DFT results

Formula; Symmetry; System; Functional; Remark; Result
SrIrO3; Cmcm; -; HSE06 hybrid DFT; -; "maximum absolute site-projected moment within Ir spheres 0.48 Bohr magnetons; maximum absolute site-projected moment within O spheres 0.16 Bohr magnetons"
zirconium disulfide; R-3m; phosphorus-on-sulfur substitution (P_S), site 6c at 0 0 0.38; HSE06 hybrid DFT; further charges may be stable; "trap level E_t − E_v (-1/+1) 0.64 eV; trap depth E_c − E_t (-1/+1) 0.99 eV"
InBaLiSb2; I-4m2; recoil-free γ-ray resonance absorption by antimony-121; r2SCAN+rVV10; -; "isomer shift (IS) at the Sb site relative to InSb 0.20 mm/s; Sb quadrupole interaction eQV_zz 10.86 mm/s; principal component of the electric field gradient at the antimony site -24.8 ×10²¹ V/m²; asymmetry parameter η of the Sb EFG tensor 0.20"
V3Nb2Ge; R-3m; -; r2SCAN meta-GGA; -; "unscreened plasma frequency 3.64 eV; r.m.s. Fermi speed 2.90 ×10⁵ m/s; figure of merit ρ_0λ 11.3 ×10⁻¹⁶ Ω m²; lowest plasma frequency ω_p 3.57 eV; largest principal value of ω_p 3.78 eV; ρ × λ (best axis) 10.9 ×10⁻¹⁶ Ω m²"
Zn4PdTi3; Pmmn; -; r2SCAN meta-GGA; -; "mean Bader charge on titanium atoms 0.81 e; mean Bader charge on palladium atoms -0.96 e; mean Bader charge on zinc atoms -0.37 e"
cadmium thioaluminate; P-42m; on the lattice of MgAl2S4; DFT (PBEsol); -; lowest optical phonon frequency at Γ (imaginary shown as negative) 81.57 cm⁻¹
Pd2NaCs3H4; Amm2; -; DFT (PBEsol); -; volume 23.9 Å³/atom
RhCr3S6; R-3; -; r2SCAN meta-GGA; -; single-crystal elastic constant C15 -2.6 GPa